Simulation summary

r2SCAN meta-GGA predicts that AgOPrSe [P4/nmm] has an EFG tensor eigenvalue V$_{zz}$ for Ag of -1.85 ×10²¹ V/m², a η$_{Q}$(Ag) of 0.00, an EFG tensor eigenvalue V$_{zz}$ for O of 0.46 ×10²¹ V/m², a η$_{Q}$(O) of 0.00, an O quadrupolar coupling magnitude of 0.284 MHz and a highest ν$_{NQR}$(O) of 0.085 MHz.
r2SCAN meta-GGA gives MoPd$_{12}$Zn$_{3}$ [P4/mmm] an EFG tensor eigenvalue V$_{zz}$ for Mo of 2.91 ×10²¹ V/m², a η$_{Q}$(Mo) of 0.00, a Mo quadrupolar coupling magnitude of 1.55 MHz and a highest ν$_{NQR}$(Mo) of 0.465 MHz.